r2SCAN meta-GGA gives Zr2FeCo3 (space group R-3m) a site moments (Zr) of -0.42 μB, a site moments (Fe) of 2.63 μB and a site moments (Co) of 1.47 μB. r2SCAN meta-GGA gives Cl on O's site next to N on O's site in monoclinic ZrO2 (space group P21/c) (remark: Cl_O–N_O(+6) may not be converged) a binding energy (positive if they attract) (Cl_O(+1) + N_O(+5) → Cl_O–N_O(+6)) of 0.08 eV. HSE06 hybrid DFT predicts that WO3 (space group R-3c) has an electronic permittivity of 6.84, a refractive index of 2.62, a birefringence of 0.046, a reflectance below the gap of 0.200 and an electronic polarisability of 8.24 Å³ per formula unit. Experiment gives WO3 (P21/c) an electronic permittivity of 5 (300 K), a refractive index of 2.5 (single crystal, 298 K, mean of principal indices, modified Chaulnes method) and a size of the birefringence of 0.42 (single crystal, 298 K, maximum birefringence, modified Chaulnes method). PBE0 gives a calcium–carbon defect pair (Ca_Al–C_Al) in alpha-Al2O3 a transition level above valence band (+1/0) of 1.42 eV, a transition level above valence band (0/-1) of 5.64 eV, a transition level above valence band (-1/-2) of 5.79 eV and a transition level above valence band (-2/-3) of 6.70 eV. r2SCAN+rVV10 gives SiB4 (space group Cmc21) a formation energy of 0.1 eV/atom. In experiments on SiB4 (R-3m), the formation enthalpy is -86.56 kJ/mol (298 K). r2SCAN meta-GGA predicts that TlBi2O4Br (space group P4/mmm) has a mean Bader basin volume (Tl) of 15.2 Å³, a mean Bader basin volume (Bi) of 20.4 Å³, a mean Bader basin volume (Br) of 33.1 Å³ and a mean Bader basin volume (O) of 12.8 Å³. r2SCAN with HSE06 band edges gives nitrogen at the selenium position (N_Se) in SrCu2GeSe4 (space group Ama2) (Wyckoff 4b, (x, y, z) = (0.25, 0.05, 0.25)) (remark: further charges may be stable) a unpaired electrons (charge 0) of 1 and a unpaired electrons (charge -1) of 0.00. r2SCAN meta-GGA predicts that Nb12RuAl3 (space group Pmmm) has a reflectance (450 nm) of 59 %, a reflectance (550 nm) of 64 %, a reflectance (633 nm) of 65 % and a reflectance (650 nm) of 66 %. r2SCAN+rVV10 gives C12H13NO5 (space group P-1) an energy above hull of 178 meV/atom, a cohesive energy of 4.97 eV/atom and a density of 1.51 g/cm³. r2SCAN+rVV10 gives VOF3 (space group P212121) a field gradient Vzz (V) of 4.81 ×10²¹ V/m², a field gradient's asymmetry (V) of 0.94, a quadrupole coupling size (V) of 6.04 MHz, a highest NQR line (V) of 1.17 MHz, a field gradient Vzz (O) of -2.48 ×10²¹ V/m² and a field gradient's asymmetry (O) of 0.69. r2SCAN+rVV10 shifted to the HSE06 gap gives churchite-(Y) (YPO4·2H2O) a refractive index at long wavelengths of 1.63, an electronic permittivity of 2.66, a refractive index at 589 nm of 1.64, a birefringence at long wavelengths of 0.029, a birefringence at 589 nm of 0.030 and a Abbe number of 76. r2SCAN+rVV10 predicts that single-layer antimonene/Cu3Au (111) has a unrelaxed work of separation of 1.16 J/m², a spacing of 2.41 Å, a work function of the contact of 4.85 eV and a change of vacuum level on adding the sheet of -0.610 eV.